Simulation summary

Q: What does SOGGA11 give for TiCr5Ga2 (space group P-4m2)?
A: The conventional cell volume (8 atoms) is 107.0 Å³.